DFT results

LaAl2 (I41/amd) was studied in r2SCAN meta-GGA, where its unit-cell volume (12 atoms) equals 308.0 Å³ and its volume per atom equals 25.67 Å³.

Sr2Si5 (Amm2) was studied in r2SCAN meta-GGA, where its unit cell volume (Z = 2) equals 314.2 Å³.

Within EAM (force field), fct CoPt is found to have a unit cell volume (Z = 1) of 25.76 Å³.

PbGe3S2Te2 (R-3m) was studied in DFT (PBEsol), where its unit cell volume (hexagonal axes) equals 574.6 Å³ and its number of formula units Z equals 3.

Within WC, Ti5Si (R32) is found to have a cell volume (hexagonal axes) of 283.9 Å³ and a number of formula units Z of 3.

Within GFN1-xTB (tight binding), TiSi3C4 (Amm2) is found to have a volume of the conventional unit cell of 181.1 Å³ and a number of formula units Z of 2.

Pd4HgIn3 (Im-3m) was studied in r2SCAN meta-GGA, where its conventional cell volume equals 279.0 Å³, its number of formula units Z equals 2 and its volume per atom equals 17.44 Å³.

Within PET-OMAD-S (machine-learned potential), Sr3Ca3As4P2 (P-62m) is found to have a unit cell volume (Z = 1) of 323.5 Å³.

Ge4SeTe3 (Cm) was studied in PET-OMAD-S (machine-learned potential), where its conventional cell volume equals 401.9 Å³ and its number of formula units Z equals 2.

B1 CsCl was studied in DFT (PBE), where its cell volume (8 atoms) equals 353.2 Å³.

FeCo3 (Pm-3m) was studied in EAM (force field), where its volume of the conventional unit cell equals 45.05 Å³ and its number of atoms in the cell equals 4.

Within DFT (PBEsol), Ca2PbSnO6 (P21/c) is found to have a cell volume (20 atoms) of 259.8 Å³.